Calculated properties

compound & space group & theory & result \\
\hline
In2Ga2P3As & P3m1 & r2SCAN & unit-cell volume 188.7 Å³; number of formula units Z 1 \\
Ta3Ir2 & P4/mmm & BLYP & unit-cell volume 173.9 Å³; number of formula units Z 2; volume per atom 17.39 Å³ \\
K₂O₆RuSb & R3̄, No. 148 & HSE06 & unit-cell volume (hexagonal axes, 60 atoms) 899.4 Å³ \\
CsKSe₂Zn & P4̄m2, No. 115 & vdW-DF-C09 & unit-cell volume (Z = 1) 158.6 Å³ \\
MgBe2Al2C3 & P-3m1 & r2SCAN & unit-cell volume (8 atoms) 78.32 Å³ \\
AlAs₆Ga₅ & P3m1, No. 156 & AM05 & unit-cell volume 277.9 Å³; number of atoms in the cell 12 \\
Na2BrF & P4/mmm & PBEsol & unit-cell volume (Z = 1) 82.26 Å³; volume per atom 20.57 Å³ \\
Be₂MgSSe₂ & Cc, No. 9 & PBEsol & unit-cell volume (Z = 4) 446.4 Å³ \\
tetragonal TlInTe2 & I4/mcm & r2SCAN & unit-cell volume (16 atoms) 545.8 Å³ \\
S₂Zr & Fm3̄m, No. 225 & PBEsol & unit-cell volume 236.4 Å³; number of atoms in the cell 12 \\
CsIn₅Te₈ & I4̄, No. 82 & r2SCAN & unit-cell volume 1336 Å³; number of atoms in the cell 28 \\
LaOCl & P4/nmm & PBE & unit-cell volume (Z = 2) 120.4 Å³ \\